1. monoclinic C34H22S4 (#12): r2SCAN+rVV10 hole mass (at 2° from c) 0.89 m_e, hole mass (along b) 3.5 m_e, hole mass (at 2° from the normal to the bc plane) 14 m_e
2. tetragonal intermetallic Ca2IrZn7 (#115): DFT-r2SCAN reflectance (450 nm) 61 %, reflectance (550 nm) 70 %, reflectance (633 nm) 72 %, reflectance (650 nm) 73 %
3. tetragonal thallium gallium selenide TlGaSe2 (#140), electrons: r2SCAN+SOC (remark: The undoped crystal's own electrons and holes change the coefficient by 10 μV/K or more up to 10¹⁸ per cm³ at 600 K and up to 10¹⁹ at 900 K, and the second set's often at heavier doping and lower temperature too. Those values hang on the gap, and on giving electrons and holes the same relaxation time. r2SCAN usually makes a gap too narrow. HSE06 gives these bands a gap of 0.73 eV) Seebeck coefficient at 900 K (doping 1e+18 per cm³) -183 μV/K, Seebeck coefficient at 900 K (doping 1e+19 per cm³) -321 μV/K, Seebeck coefficient at 900 K (doping 1e+20 per cm³) -169 μV/K
4. rhombohedral LiMn3(HSeO3)6(SeO3)2 (#148), T = 300 K: r2SCAN+U frequency below which heat is carried (50%) 35 cm-1
5. trigonal intermetallic La2PdPt3In2 (#156): DFT-r2SCAN mean Bader charge (La) 1.61 e, mean Bader charge (Pd) -0.70 e, mean Bader charge (Pt) -1.18 e, mean Bader charge (In) 0.52 e
6. monoclinic Cu2GaAlSe2S2 (#5), substitutional manganese impurity at the copper site (Mn_Cu), at (0, 0, 0), Wyckoff 2a: r2SCAN with HSE06 band edges unpaired electrons (charge +1) 5, unpaired electrons (charge 0) 4
7. SrMgZn2Si2 (P-3m1), (11-20) surface, 8.4 Å film: MS-PBEl (remark: doubtful: it includes the strain energy of another functional's geometry) surface energy 0.6 J/m²
8. orthorhombic lanthanum tin carbide La7Sn3C2 (#65): DFT-r2SCAN states at the Fermi level 0.56 per eV per atom
9. amorphous aluminum-hafnium-oxygen (25 at.% Al, 12.5 at.% Hf and 62.5 at.% O), interstitial nitrogen atom (N_i), mean value for the sites sampled: DFT-HSE06 (remark: this method failed its lab check; a learned potential made the glass) transition level above valence band (0/-3) 2.96 eV, transition level below conduction band (0/-3) 2.77 eV
10. orthorhombic thallium neptunium fluoride TlNpF5 (#71), 237Np Mössbauer spectrum: DFT-r2SCAN isomer shift against NpAl2 (Np) -4 mm/s
11. monoclinic bismuth gallium telluride BiGaTe (#6): r2SCAN and r2SCAN+rVV10 (remark: signs depend on the cell's orientation) Pockels coefficient (r33) 2.99 pm/V, Pockels coefficient (r11) -1.86 pm/V, Pockels coefficient (r62) 1.46 pm/V, Pockels coefficient (r21) 1.21 pm/V, Pockels coefficient (r51) -0.71 pm/V, Pockels coefficient (r53) 0.60 pm/V
12. tetragonal intermetallic VNi5Zn2 (#139): DFT-r2SCAN electrons per atom (filled shells, V 3d) 3.9, band centre from the Fermi level (filled shells, V 3d) -2.62 eV, electrons per atom (filled shells, Ni 3d) 8.9, band centre from the Fermi level (filled shells, Ni 3d) -2.01 eV, electrons per atom (filled shells, Zn 3d) 10, band centre from the Fermi level (filled shells, Zn 3d) -7.46 eV